First-principles data

HSE06 hybrid DFT gives the (112) LaCuTeSe surface (space group No. 14) (top layer La2CuTeSe, then Se, from the bulk band edges) a surface electron affinity of 3.57 eV.
r2SCAN meta-GGA gives the (110) spinel ZnIn2O4 surface (space group No. 227) (top layer a half-occupied layer of InO2, then ZnInO2, from the bulk band edges) a surface electron affinity of 5.09 eV.
r2SCAN meta-GGA gives the (100) Sc2MoO6 surface (space group No. 136) (top layer O, then 2 O, from the bulk band edges) a surface electron affinity of 5.59 eV.
HSE06 hybrid DFT predicts that the (11-20) stillwellite-type BaBPO5 surface (top layer 2 O, then 2 O, Ba2P2, 2 O, B, O, 2 O and 2 O, from the bulk band edges) has a surface electron affinity of 0.47 eV.
DFT-LDA predicts that the (100) Ag2S3 surface (space group No. 43) (thickness t = 12.0 Å) has a surface electron affinity of 4.69 eV.
DFT-LDA predicts that a two-dimensional crystal of In2Te3 (space group No. 1) (3 monolayers) (remark: doubtful) has a surface electron affinity of 5.42 eV.
r2SCAN meta-GGA gives the (110) M-Nb2O5 surface (space group No. 139) (top layer 4 O, then 3 O, from the bulk band edges) a surface electron affinity of 4.47 eV. Experimentally, Nb2O5 (phase not stated) has a surface electron affinity of 4.33 eV.
HSE06 hybrid DFT predicts that the (110) BaZnGeSe4 surface (space group No. 40) (top layer 2 Se, then BaZnGe, from the bulk band edges) has a surface electron affinity of 3.97 eV.